Q: What does DFT-r2SCAN give for TbCo4B in P6/mmm (remark: 4f moments left out; the magnetic order is undecided)?
A: The magnetic moment is 4.44 μB/formula unit.

Q: What does DFT-PBEsol give for UPd2Sn2 in I4/mmm?
A: The magnetic moment is 0.00 μB/formula unit.

Task: estimate the r2SCAN+U result for FeSb(P2O7)2 in Pna21.
Answer: magnetic moment 0.00 μB/formula unit

Task: estimate the DFT-r2SCAN result for TlAsSe2 in P21.
Answer: magnetic moment 0.00 μB/formula unit

Task: estimate the DFT-r2SCAN result for LaZrN2 in R-3m.
Answer: magnetic moment 0.00 μB/formula unit

Task: estimate the DFT-r2SCAN result for SrCo4Si2 in P4/nmm (remark: the magnetic order is undecided).
Answer: magnetic moment 0.00 μB/formula unit

Task: estimate the DFT-r2SCAN result for V2O5 in Fdd2.
Answer: magnetic moment 0.00 μB/formula unit

Q: What does r2SCAN+rVV10 give for BiMnSe2Br in R3m?
A: The magnetic moment is 0.00 μB/formula unit.